Simulation summary

orthorhombic BaCl<sub>2</sub>O<sub>6</sub> [Fdd2, #43] was studied in r2SCAN meta-GGA, where its vibrational contribution to the entropy at 50 K equals 36.0 J/(mol K), its vibrational contribution to the entropy at 100 K equals 93.6 J/(mol K), its vibrational contribution to the entropy at 200 K equals 176.4 J/(mol K), its vibrational contribution to the entropy at 298 K equals 235.8 J/(mol K), its vibrational contribution to the entropy at 600 K equals 363.6 J/(mol K) and its vibrational contribution to the entropy at 1000 K equals 469.8 J/(mol K). In the lab, BaCl2O6 (phase not stated) shows a standard entropy of 231 J/(mol K) (298 K).

hexagonal Hf<sub>6</sub>Sb<sub>2</sub>V [P-62m, #189] (+1.8% shear strain between [1-100] and [0001]) was studied in PBEsol+DMFT, where its electronic specific-heat coefficient γ equals 19.179 mJ/(mol K²).